DFT results

LiBS2O8 [Pc] was studied in DFT-r2SCAN, where its total magnetic moment per formula unit equals 0.00 μB.

MnPd2Li [Fm-3m] was studied in LDA (VWN), where its net moment equals 4.42 μB per formula unit.

Within DFT-PBE, TiBe$_{12}$ [I4/mmm, No. 139] is found to have a total magnetic moment of 0.00 μB/formula unit.

MgAu$_2$S$_2$ [I-42d, No. 122] was studied in r2SCAN+rVV10, where its net moment equals 0.00 μB/formula unit.

NaLuF$_4$ [I4/mcm, No. 140] was studied in DFT-r2SCAN, where its total magnetic moment equals 0.00 μB per formula unit.

CrMnB$_8$ [C2/m, No. 12] was studied in DFT-PBE (remark: another spin order may be lower), where its net magnetic moment equals 0.61 μB per formula unit.

Within r2SCAN+rVV10, BaHfS$_3$ [P6$_3$/mmc, No. 194] is found to have a net moment of 0.00 μB per formula unit.

Mg$_6$ZnFe$_{17}$O$_{31}$N [P1, No. 1] was studied in DFT-r2SCAN, where its net magnetic moment equals 55.00 μB per formula unit.

Within DFT-r2SCAN, NaSr$_2$Y$_2$Os$_6$Si$_6$ [I4/mmm, No. 139] is found to have a magnetic moment of 0.00 μB per formula unit.

Y2Fe5Ni3B2 [P6mm] was studied in DFT-r2SCAN, where its total spin moment per formula unit equals 0.00 μB.

Within DFT-r2SCAN, Fe$_4$NiIr$_5$ [C2/m, No. 12] is found to have a total spin moment per formula unit of 0.00 μB.

Within DFT-r2SCAN, Sr$_7$Al$_{16}$SnSi$_{16}$O$_{64}$ [P-3, No. 147] is found to have a magnetic moment of 0.00 μB per formula unit.

Within DFT-PBEsol, Ru$_5$Pb$_3$ [Cmmm, No. 65] (remark: another spin order may be lower) is found to have a total magnetic moment per formula unit of 1.01 μB.

Nb$_4$VN$_5$ [I4/mmm, No. 139] was studied in DFT-PBEsol (remark: another spin order may be lower), where its magnetic moment equals 1.29 μB/formula unit.

Within DFT-r2SCAN, CaCrFeO$_4$ [Pmmn, No. 59] is found to have a magnetic moment of 0.00 μB per formula unit.

Zr$_5$TaSi$_4$ [P4/m, No. 83] was studied in DFT-r2SCAN, where its magnetic moment equals 0.00 μB per formula unit.

Within DFT-r2SCAN, CoNiGa$_2$ [P4/mmm, No. 123] is found to have a magnetic moment of 1.13 μB per formula unit.

KGeI$_3$ [Pna2$_1$, No. 33] was studied in r2SCAN+rVV10, where its net moment equals 0.00 μB per formula unit.

Within r2SCANh, geikielite (MgTiO$_3$) [R-3, No. 148] is found to have a net moment of 0.00 μB per formula unit.

Within SCAN+rVV10, MnCrIr$_6$ [P-6m2, No. 187] is found to have a total spin moment of 2.91 μB per formula unit.

SrCa(BH$_4$)$_3$F [C222$_1$, No. 20] was studied in DFT-r2SCAN, where its net moment equals 0.00 μB/formula unit.

AcBaGe3 [I-42d, No. 122] was studied in DFT-HSE06, where its net moment equals 0.00 μB/formula unit.

Co$_2$Pt$_2$CuRu$_2$ [Pm, No. 6] was studied in DFT-r2SCAN (remark: another spin order may be lower), where its magnetic moment equals 4.45 μB per formula unit.

Within optB86b-vdW, TiN is found to have a total spin moment of 0.00 μB/formula unit.

Within DFT-r2SCAN, MgHg$_2$Cd$_3$Zn$_2$ [Amm2, No. 38] is found to have a magnetic moment of 0.00 μB/formula unit.

Ho2TeSe2 [Immm] was studied in r2SCAN+rVV10 (remark: 4f moments left out), where its magnetic moment equals 0.00 μB/formula unit.

Ca$_3$La$_3$Sb$_4$ [Amm2, No. 38] was studied in DFT-r2SCAN, where its net moment equals 1.25 μB/formula unit.

Within rev-vdW-DF2, LuOBr [P4/nmm, No. 129] is found to have a magnetic moment of 0.00 μB per formula unit.

Pd$_2$Cu$_8$AgAu$_{13}$ [P4mm, No. 99] was studied in DFT-r2SCAN, where its net magnetic moment equals 0.00 μB per formula unit.

Within PBE+U, LuSbV2O8 [I-4m2] is found to have a magnetic moment per formula unit of 0.00 μB.

Rb2CdNp2Se6 [C2/m] was studied in r2SCAN+rVV10, where its total magnetic moment equals 0.00 μB/formula unit.

Within DFT-PBE, VCrO$_3$ [R32, No. 155] (remark: not the ground state) is found to have a net moment of 0.00 μB/formula unit.